Calculations on MgTiB2O6 (R-3, No. 148) with r²SCAN+U, quasi-harmonic to first order, at constant pressure, with the electrons' part, if any yield a r2SCAN+U isobaric heat capacity at 300 K of 155 J/(mol K).
With r²SCAN+U, quasi-harmonic to first order, at constant pressure, with the electrons' part, if any, we obtain for VMgO3 (Cmcm, No. 63) a r2SCAN+U isobaric heat capacity at 300 K of 89.5 J/(mol K).
With r²SCAN+U, quasi-harmonic to first order, at constant pressure, with the electrons' part, if any, we obtain for Sc2MnO4 (Fd-3m, No. 227) a r2SCAN+U isobaric heat capacity at 300 K of 137.2 J/(mol K).
With r²SCAN+U, quasi-harmonic to first order, at constant pressure, with the electrons' part, if any, we obtain for Mn2SrO3 (Cmc21, No. 36) a r2SCAN+U isobaric heat capacity at 300 K of 126.6 J/(mol K).
With r²SCAN+U, quasi-harmonic to first order, at constant pressure, with the electrons' part, if any, we obtain for Fe3Be4Zn5Si6O24 (P1, No. 1) a r2SCAN+U isobaric heat capacity at 300 K of 693 J/(mol K).
Calculations on Mn3Rb2Br8 (R-3m, No. 166) with r²SCAN+U+rVV10, quasi-harmonic to first order, at constant pressure, with the electrons' part, if any yield a r2SCAN+U isobaric heat capacity at 300 K of 322 J/(mol K).
Calculations on nickel dioxide (NiO2) (Fd-3m, No. 227) with r²SCAN+U, quasi-harmonic to first order, at constant pressure, with the electrons' part, if any yield a r2SCAN+U isobaric heat capacity at 300 K of 48.9 J/(mol K).
Calculations on CuLiO2 (I41/amd, No. 141) with r²SCAN+U+rVV10, quasi-harmonic to first order, at constant pressure, with the electrons' part, if any yield a r2SCAN+U isobaric heat capacity at 300 K of 78.4 J/(mol K).
With r²SCAN+U, quasi-harmonic to first order, at constant pressure, with the electrons' part, if any, we obtain for Ruddlesden-Popper Sr3Fe2O6 (I4/mmm) a r2SCAN+U isobaric heat capacity at 300 K of 233 J/(mol K).
Calculations on Ca2MnTiO6 (P21/c) with r²SCAN+U, quasi-harmonic to first order, at constant pressure, with the electrons' part, if any yield a r2SCAN+U isobaric heat capacity at 300 K of 195 J/(mol K).
With r²SCAN+U, quasi-harmonic to first order, at constant pressure, with the electrons' part, if any, we obtain for VHfO4 (P2/c, No. 13) a r2SCAN+U isobaric heat capacity at 300 K of 111.0 J/(mol K).
With r²SCAN+U, quasi-harmonic to first order, at constant pressure, with the electrons' part, if any, we obtain for Cu3EuO4 (Pm-3n, No. 223) a r2SCAN+U isobaric heat capacity at 300 K of 174.4 J/(mol K).